Cs4Pm3TbSe8 (space group R-3m) was studied in r2SCAN+rVV10, where its nearest-neighbour Tb–Se distance equals 2.91 angstrom, its nearest-neighbour Pm–Se distance equals 2.95 angstrom and its nearest-neighbour Cs–Se distance equals 3.57 angstrom.